Formula & Symmetry & Functional & Result \\
\hline
CsRbLiI3 & Cmcm & r²SCAN + spin-orbit coupling & valence-band spin splitting 0.00 meV; linear-in-k valence-band spin-splitting parameter 0.00 eV Å; conduction-band spin splitting 0.00 meV; k-linear conduction-band spin-splitting coefficient 0.00 eV Å \\
BiN2F5 & Immm & r²SCAN + spin-orbit coupling & valence-band spin splitting 0.00 meV; linear-in-k valence-band spin-splitting parameter 0.00 eV Å; conduction-band spin splitting 0.00 meV; k-linear conduction-band spin-splitting coefficient 0.00 eV Å \\
moganite-type AlPO4 & P2/c & r²SCAN + spin-orbit coupling & valence-band spin splitting 0.00 meV; linear-in-k valence-band spin-splitting parameter 0.00 eV Å; conduction-band spin splitting 0.00 meV; k-linear conduction-band spin-splitting coefficient 0.00 eV Å \\
ScInTeO6 & P312 & r²SCAN + spin-orbit coupling & valence-band spin splitting 1 meV; conduction-band spin splitting 0.00 meV \\
ScSAt & Pmmn & r²SCAN + spin-orbit coupling & valence-band spin splitting 0.00 meV; linear-in-k valence-band spin-splitting parameter 0.00 eV Å; conduction-band spin splitting 0.00 meV; k-linear conduction-band spin-splitting coefficient 0.00 eV Å \\
Ba3Sr2CaTe6 & C2/m & r²SCAN + spin-orbit coupling & valence-band spin splitting 0.00 meV; linear-in-k valence-band spin-splitting parameter 0.00 eV Å; conduction-band spin splitting 0.00 meV; k-linear conduction-band spin-splitting coefficient 0.00 eV Å \\
Cs2SrHgF6 & Fm-3m & r²SCAN + spin-orbit coupling & valence-band spin splitting 0.00 meV; linear-in-k valence-band spin-splitting parameter 0.00 eV Å; conduction-band spin splitting 0.00 meV; k-linear conduction-band spin-splitting coefficient 0.00 eV Å \\
C14H10O4Sn & P-1 & r²SCAN + spin-orbit coupling & valence-band spin splitting 0.00 meV; linear-in-k valence-band spin-splitting parameter 0.00 eV Å; conduction-band spin splitting 0.00 meV; k-linear conduction-band spin-splitting coefficient 0.00 eV Å \\
Cs3AcBi2O6 & P-3m1 & r²SCAN + spin-orbit coupling & valence-band spin splitting 0.00 meV; linear-in-k valence-band spin-splitting parameter 0.00 eV Å; conduction-band spin splitting 0.00 meV; k-linear conduction-band spin-splitting coefficient 0.00 eV Å \\
Sr2Sn(Se4)(OH)6·6H2O & P-1 & r²SCAN + spin-orbit coupling & valence-band spin splitting 0.00 meV; linear-in-k valence-band spin-splitting parameter 0.00 eV Å; conduction-band spin splitting 0.00 meV; k-linear conduction-band spin-splitting coefficient 0.00 eV Å \\
C9H14O3 & P-1 & r²SCAN + spin-orbit coupling & valence-band spin splitting 0.00 meV; linear-in-k valence-band spin-splitting parameter 0.00 eV Å; conduction-band spin splitting 0.00 meV; k-linear conduction-band spin-splitting coefficient 0.00 eV Å \\
C16H14K2N6O5 & C2 & r²SCAN + spin-orbit coupling & valence-band spin splitting 0.00 meV; conduction-band spin splitting 0.00 meV \\
SrBO2(OH) & P21/c & r²SCAN + spin-orbit coupling & valence-band spin splitting 0.00 meV; linear-in-k valence-band spin-splitting parameter 0.00 eV Å; conduction-band spin splitting 0.00 meV; k-linear conduction-band spin-splitting coefficient 0.00 eV Å \\
MgCd3Cl8 & R-3m & r²SCAN + spin-orbit coupling & valence-band spin splitting 0.00 meV; linear-in-k valence-band spin-splitting parameter 0.00 eV Å; conduction-band spin splitting 0.00 meV; k-linear conduction-band spin-splitting coefficient 0.00 eV Å \\
LiTl2ScCl6 & Fm-3m & r²SCAN + spin-orbit coupling & valence-band spin splitting 0.00 meV; linear-in-k valence-band spin-splitting parameter 0.00 eV Å; spin-orbit split-off energy of the conduction band 0.030 eV; conduction-band spin splitting 0.00 meV; k-linear conduction-band spin-splitting coefficient 0.00 eV Å \\
Zn3InGaO6 & Cm & r²SCAN + spin-orbit coupling & valence-band spin splitting 6 meV; conduction-band spin splitting 0.00 meV \\
Si(SO4)2 & C2/m & r²SCAN + spin-orbit coupling & valence-band spin splitting 0.00 meV; linear-in-k valence-band spin-splitting parameter 0.00 eV Å; conduction-band spin splitting 0.00 meV; k-linear conduction-band spin-splitting coefficient 0.00 eV Å \\
MgGa2Br8 & C2/m & r²SCAN + spin-orbit coupling & valence-band spin splitting 0.00 meV; linear-in-k valence-band spin-splitting parameter 0.00 eV Å; conduction-band spin splitting 0.00 meV; k-linear conduction-band spin-splitting coefficient 0.00 eV Å \\
Na2MgZnF6 & P21/c & r²SCAN + spin-orbit coupling & valence-band spin splitting 0.00 meV; linear-in-k valence-band spin-splitting parameter 0.00 eV Å; conduction-band spin splitting 0.00 meV; k-linear conduction-band spin-splitting coefficient 0.00 eV Å \\
BaLaAuO3 & Cmcm & r²SCAN + spin-orbit coupling & valence-band spin splitting 0.00 meV; linear-in-k valence-band spin-splitting parameter 0.00 eV Å; conduction-band spin splitting 0.00 meV; k-linear conduction-band spin-splitting coefficient 0.00 eV Å \\
Ba2GaTaO6 & R-3m & r²SCAN + spin-orbit coupling & valence-band spin splitting 0.00 meV; linear-in-k valence-band spin-splitting parameter 0.00 eV Å; conduction-band spin splitting 0.00 meV; k-linear conduction-band spin-splitting coefficient 0.00 eV Å \\
Ca2GeB2O7 & P-421m & r²SCAN + spin-orbit coupling & valence-band spin splitting 0.00 meV; conduction-band spin splitting 0.00 meV \\
Rb2HgBe2Br6 & P-1 & r²SCAN + spin-orbit coupling & valence-band spin splitting 0.00 meV; linear-in-k valence-band spin-splitting parameter 0.00 eV Å; conduction-band spin splitting 0.00 meV; k-linear conduction-band spin-splitting coefficient 0.00 eV Å \\
RbNa2In3Br6 & C2/m & r²SCAN + spin-orbit coupling & valence-band spin splitting 0.00 meV; linear-in-k valence-band spin-splitting parameter 0.00 eV Å; conduction-band spin splitting 0.00 meV; k-linear conduction-band spin-splitting coefficient 0.00 eV Å \\
MgNb2Co3Sb3 & Cc & r²SCAN + spin-orbit coupling & valence-band spin splitting 6 meV; conduction-band spin splitting 0.00 meV; k-linear conduction-band spin-splitting coefficient 0.09 eV Å \\
Ga2SnGeS6 & Fdd2 & r²SCAN + spin-orbit coupling & valence-band spin splitting 0.00 meV; conduction-band spin splitting 1 meV \\
AcZn2VN4 & I-42m & r²SCAN + spin-orbit coupling & valence-band spin splitting 0.00 meV; conduction-band spin splitting 0.00 meV \\
Pb2HgF6 & Immm & r²SCAN + spin-orbit coupling & valence-band spin splitting 0.00 meV; linear-in-k valence-band spin-splitting parameter 0.00 eV Å; conduction-band spin splitting 0.00 meV; k-linear conduction-band spin-splitting coefficient 0.00 eV Å \\
BaSiF & R-3m & r²SCAN + spin-orbit coupling & valence-band spin splitting 0.00 meV; linear-in-k valence-band spin-splitting parameter 0.00 eV Å; conduction-band spin splitting 0.00 meV; k-linear conduction-band spin-splitting coefficient 0.00 eV Å \\
K4Mo3O7(O2)4·2H2O & P-1 & r²SCAN + spin-orbit coupling & valence-band spin splitting 0.00 meV; linear-in-k valence-band spin-splitting parameter 0.00 eV Å; conduction-band spin splitting 0.00 meV; k-linear conduction-band spin-splitting coefficient 0.00 eV Å \\
Li4BiGaO6 & C2 & r²SCAN + spin-orbit coupling & valence-band spin splitting 3 meV; conduction-band spin splitting 0.00 meV \\
T1-phase NaNbO3 & Cmcm & r²SCAN + spin-orbit coupling & valence-band spin splitting 0.00 meV; linear-in-k valence-band spin-splitting parameter 0.00 eV Å; conduction-band spin splitting 0.00 meV; k-linear conduction-band spin-splitting coefficient 0.00 eV Å \\